{"formula": "Fm-3m AcH2(110) on Imma Zn2SnO4(010) [spinel (110)]", "xc": "r²SCAN+rVV10 with HSE06 band edges", "remark": "this method failed a lab check: a barrier's change between two metals on one substrate", "n-type Schottky barrier [eV]": 0.625, "p-type Schottky barrier [eV]": 2.19}
{"formula": "VTe2 contact to 1L-MoSSe (S side down)", "xc": "r²SCAN+rVV10 with HSE06 band edges", "remark": "this method failed a lab check: a barrier's change between two contacts, against spectra", "n-type Schottky barrier [eV]": 0.548, "p-type Schottky barrier [eV]": 1.399}
{"formula": "film of Fm-3m Pd(100) on Pm-3m LaAlO3(110), lattice match 3", "xc": "r²SCAN+rVV10 with HSE06 band edges", "remark": "this method failed a lab check: a barrier's change between two metals on one substrate", "n-type Schottky barrier [eV]": 1.99, "p-type Schottky barrier [eV]": 2.88}
{"formula": "film of Fm-3m ScSb(100) on Pbcn AlTaO4(010)", "xc": "r²SCAN+rVV10 with HSE06 band edges", "remark": "this method failed a lab check: a barrier's change between two metals on one substrate", "n-type Schottky barrier [eV]": 0.575, "p-type Schottky barrier [eV]": 4.41}
{"formula": "TaCo2 on diamond(001)", "xc": "r²SCAN with HSE06 band edges", "remark": "this method failed its lab check", "n-type Schottky barrier [eV]": 4.46, "p-type Schottky barrier [eV]": 0.83}
{"formula": "Cr3Si on In2AsP(110)", "xc": "r²SCAN with HSE06 band edges", "remark": "this method failed a lab check: a barrier's change between two contacts on one III–V crystal; this method failed a lab check: a barrier's change between two nitrides or other such compounds on Si or Ge", "n-type Schottky barrier [eV]": -0.360, "p-type Schottky barrier [eV]": 1.11}
{"formula": "GaN covered by a-Ti0.6Sr0.4O1.6", "xc": "r²SCAN with hybrid band edges", "remark": "a learned potential made the glass; this method failed a lab check: barrier for electrons", "electron injection barrier [eV]": 1.434}
{"formula": "film of P42/mnm MoO2(100) on I-42d CuGaSe2(103)", "xc": "r²SCAN+rVV10 with HSE06 band edges", "remark": "this method failed a lab check: a barrier's change between two metals on one substrate", "n-type Schottky barrier [eV]": 0.92, "p-type Schottky barrier [eV]": 0.44}